At the r2SCAN level, Sr2PdAs (space group Pmmn, No. 59) shows a net magnetic moment μ of 0.0 μB/atom.
At the a learned potential, on a structure that the potential relaxed and DFT didn't level, La3Tl2 (space group I4/mmm) shows a MLIP-relaxed volume (no DFT relaxation) of 31.55 Å³/atom, a MLFF formation energy E_form of the MLFF-optimised structure without DFT re-optimisation of -0.409 eV per atom and a ΔE_MLIP vs. competing phases (MLIP-relaxed, not DFT-relaxed) of 74 meV/atom.
At the r2SCAN+rVV10 level, CaSiF6 (space group R-3, No. 148) shows a ΔH_f of -3.8 eV per atom. Measurements on CaSiF6 (tetragonal) find a formation enthalpy of -2824 kJ/mol (298.15 K).
According to PBE+D3(BJ), a 2D form of BiSbS3 (space group C2/m, No. 12) (1 ML) has a cleavage energy E_cl of 0.3 J/m^2.